Computed values

| crystal | space group | functional | result |
|---|---|---|---|
| monoclinic RbKAgF6 | Cm, No. 8 | DFT (r2SCAN) | number of 4p electrons per rubidium atom in filled states 6.0; VBM-referenced center of mass of the occupied Rb 4p partial DOS -7.43 eV; number of 3p electrons per potassium atom in filled states 6.0; VBM-referenced center of mass of the occupied K 3p partial DOS -10.48 eV; number of 4d electrons per silver atom in filled states 8.6; VBM-referenced center of mass of the occupied Ag 4d partial DOS -4.90 eV |
| tetragonal FePt5As | P4/mmm, No. 123 | DFT (r2SCAN) | number of 4p electrons per arsenic atom in filled states 3.5; centroid of the occupied As 4p PDOS (E_F = 0) -5.79 eV |